formula & space group & method & G [GPa] & Young's modulus [GPa] & Poisson ratio & density ρ [g/cm3] & bulk modulus B [GPa] & universal anisotropy index (5G_V/G$_{R}$ + K$_{V}$/K$_{R}$ − 6) \\
\hline
LaAgSnTe$_{3}$ & #11 & r2SCAN+rVV10 & 21.4 & 54.4 & 0.27 & 6.58 & 37.3 & 1.2 \\
Mn$_{2}$Fe$_{5}$ & #2 & r2SCAN & 59.7 & 154 & 0.29 & 7.46 & 121 & 3.0 \\